According to r2SCAN meta-GGA, Sr2LaAlGe2O9 (space group P3m1, trigonal) has a magnetic moment of 0.00 μB per formula unit.

According to DFT (PBEsol), the Pd-In-Al compound Pd2InAl (space group Fm-3m, cubic) has a magnetic moment of 0.00 μB per formula unit.

According to r2SCAN+rVV10, the calcium magnesium bismuth iodide CaMgBiI (space group P-3m1, trigonal) has a magnetic moment of 0.00 μB per formula unit.

At the r2SCAN+rVV10 level, thallium calcium bromide (TlCaBr3) (space group Cmcm, orthorhombic) shows a magnetic moment of 0.00 μB per formula unit.

According to DFT (PBE), the manganese copper phosphide MnCuP (space group P-62m, hexagonal) has a magnetic moment of 0.00 μB per formula unit.

According to r2SCAN meta-GGA, MgRu5 (space group P312) has a magnetic moment of 0.00 μB per formula unit.

At the r2SCAN+rVV10 level, Co2WReO8 (space group P2) (remark: doubtful; another spin order may be lower) shows a magnetic moment of 5.00 μB per formula unit.

At the r2SCAN meta-GGA level, the La-Y-Rh compound La2Y3Rh2 (space group C2/m, monoclinic) shows a magnetic moment of 0.32 μB per formula unit.

At the r2SCAN meta-GGA level, ε-tungsten semicarbide shows a magnetic moment of 0.00 μB per formula unit.

At the r2SCAN meta-GGA level, the rubidium magnesium nickel fluoride RbMg3NiF9 (space group P-6c2, hexagonal) (remark: another spin order may be lower) shows a magnetic moment of 2.00 μB per formula unit.

According to r2SCAN meta-GGA, U4C2N (space group R-3m, rhombohedral) (remark: the magnetic order is undecided) has a magnetic moment of 0.00 μB per formula unit.

According to r2SCANh, the magnesium osmium hydride Mg2OsH4 (space group Cmcm, orthorhombic) has a magnetic moment of 0.00 μB per formula unit.

According to vdW-DF-cx, double perovskite Cs2BiInBr6 has a magnetic moment of 0.00 μB per formula unit.

According to r2SCAN+rVV10, YCu5O4 (space group C2/c) has a magnetic moment of 0.00 μB per formula unit.

At the r2SCAN meta-GGA level, MnCo2Al4 (space group R-3m) shows a magnetic moment of 0.00 μB per formula unit.

According to r2SCAN meta-GGA, the uranium rhodium boride URh3B (space group Pm-3m, cubic) has a magnetic moment of 2.13 μB per formula unit.

At the r2SCAN meta-GGA level, the potassium strontium cadmium antimonide K2SrCdSb2 (space group Pmc21, orthorhombic) shows a magnetic moment of 0.00 μB per formula unit.

At the r2SCAN meta-GGA level, HfIrSi (space group Pnma) shows a magnetic moment of 0.00 μB per formula unit.

According to r2SCAN meta-GGA, the zinc hafnium tantalum nitride Zn3HfTaN5 (space group P21, monoclinic) has a magnetic moment of 0.00 μB per formula unit.

At the BLYP level, C15 ZrMo2 (space group Fd-3m) shows a magnetic moment of 0.00 μB per formula unit.

At the r2SCAN meta-GGA level, Ga2SbP (space group I-42d) shows a magnetic moment of 0.00 μB per formula unit.

According to r2SCAN meta-GGA, the strontium magnesium antimonide SrMg2Sb2 (space group P-3m1, trigonal) has a magnetic moment of 0.00 μB per formula unit.

At the r2SCAN meta-GGA level, the Ni-Pt compound Ni7Pt3 (space group Pmm2, orthorhombic) shows a magnetic moment of 6.61 μB per formula unit.

According to BLYP, the V-Mn-Fe compound V2MnFe (space group P4/mmm, tetragonal) has a magnetic moment of 0.57 μB per formula unit.

According to HSE06 hybrid DFT, the strontium copper gold oxide SrCuAuO4 (space group C2/c, monoclinic) has a magnetic moment of 0.00 μB per formula unit.

According to r2SCAN meta-GGA, the Co-Ga-Al compound Co2GaAl (space group Fm-3m, cubic) has a magnetic moment of 0.00 μB per formula unit.

At the DFT (PBEsol) level, the Mg-Co compound MgCo2 (space group Fd-3m, cubic) shows a magnetic moment of 2.86 μB per formula unit.

According to DFT (PBEsol), TlBi2 (space group P6/mmm) has a magnetic moment of 0.00 μB per formula unit.

According to LAK, hexagonal iron germanide (remark: other calculations of this phase find no net moment) has a magnetic moment of 2.40 μB per formula unit.

According to r2SCAN+U, the strontium calcium cobalt oxide SrCaCoO4 (space group P-1, triclinic) has a magnetic moment of 0.00 μB per formula unit.

At the r2SCAN meta-GGA level, the lithium titanium oxide Li8TiO6 (space group P63cm, hexagonal) shows a magnetic moment of 0.00 μB per formula unit.

At the HSE06+D3 level, Sn8Ge(SCN)7NSF8 (space group Cm, monoclinic) shows a magnetic moment of 0.00 μB per formula unit.